{"formula": "Mo2RhPt6", "sg": "C2/m", "xc": "r2SCAN", "imaginary part of the interband dielectric function at 0.5 eV": 109, "imaginary part of the interband dielectric function at 0.75 eV": 79, "imaginary part of the interband dielectric function at 1 eV": 65, "imaginary part of the interband dielectric function at 1.25 eV": 61, "imaginary part of the interband dielectric function at 1.5 eV": 58, "imaginary part of the interband dielectric function at 2 eV": 53}
{"formula": "cubic CuMg", "sg": "Pm-3m", "xc": "r2SCAN", "incompressibility [GPa]": 77}
{"formula": "rhombohedral V6CrSb3O24", "sg": "R3", "xc": "r²SCAN+U", "Vzz(Cr) [×10²¹ V/m²]": -0.21, "Cr-site field-gradient asymmetry parameter": 0.00, "magnitude of e²qQ/h at the Cr site [MHz]": 0.767, "highest ν_NQR(Cr) [MHz]": 0.383}
{"formula": "tetragonal Pd5Mg2As2", "sg": "P4/mmm", "xc": "r2SCAN", "average Bader volume of Mg [Å³]": 6.5, "average Bader volume of Pd [Å³]": 19.9, "average Bader volume of As [Å³]": 18.7}